r²SCAN+rVV10 gives Cs3Ag2SrBr9 [P-3m1, trigonal] a color coordinate L* of 36, an a* coordinate in CIELAB color space of 37, a b* (CIELAB color) of 23 and a chroma in the CIE L*a*b* colour space of 44.
r²SCAN gives La3Al5 [Cmcm, orthorhombic] a color coordinate L* of 78, an a* coordinate in CIELAB color space of -1, a b* (CIELAB color) of 2 and a chroma in the CIE L*a*b* colour space of 2.
r²SCAN predicts that CaLaCuAg [F-43m, cubic] has a color coordinate L* of 73, an a* coordinate in CIELAB color space of -15, a b* (CIELAB color) of 4 and a chroma in the CIE L*a*b* colour space of 15.
r²SCAN predicts that LaIr2Al5 [Immm, orthorhombic] has a color coordinate L* of 77, an a* coordinate in CIELAB color space of 1, a b* (CIELAB color) of 0.00 and a chroma in the CIE L*a*b* colour space of 1.
r²SCAN gives Sr2Pd4In5 [Fmmm, orthorhombic] a color coordinate L* of 80, an a* coordinate in CIELAB color space of 2, a b* (CIELAB color) of 9 and a chroma in the CIE L*a*b* colour space of 9.
r²SCAN predicts that CaMg4Pt2 [P42/mnm] has a color coordinate L* of 86, an a* coordinate in CIELAB color space of -3, a b* (CIELAB color) of 7 and a chroma in the CIE L*a*b* colour space of 8.
r²SCAN predicts that HfRh2Sn2 [Pmmn, orthorhombic] has a color coordinate L* of 72, an a* coordinate in CIELAB color space of 4, a b* (CIELAB color) of -1 and a chroma in the CIE L*a*b* colour space of 4.
r²SCAN predicts that ScMn4P2 [P4_2/mnm, tetragonal] has a color coordinate L* of 77, an a* coordinate in CIELAB color space of 0.00, a b* (CIELAB color) of 3 and a chroma in the CIE L*a*b* colour space of 3.
r²SCAN predicts that Sr3GaAlSi2 [Imm2, orthorhombic] has a color coordinate L* of 71, an a* coordinate in CIELAB color space of -2, a b* (CIELAB color) of 0.00 and a chroma in the CIE L*a*b* colour space of 2.
r²SCAN predicts that Ru3PtGa4 [Pmmm, orthorhombic] has a color coordinate L* of 73, an a* coordinate in CIELAB color space of -4, a b* (CIELAB color) of 0.00 and a chroma in the CIE L*a*b* colour space of 4.
r²SCAN+rVV10 gives BiCrSe2 [R-3m, rhombohedral] a color coordinate L* of 72, an a* coordinate in CIELAB color space of -2, a b* (CIELAB color) of 1 and a chroma in the CIE L*a*b* colour space of 2.
r²SCAN predicts that PdCu2Zn8 [Imm2, orthorhombic] has a color coordinate L* of 84, an a* coordinate in CIELAB color space of 0.00, a b* (CIELAB color) of 1 and a chroma in the CIE L*a*b* colour space of 1.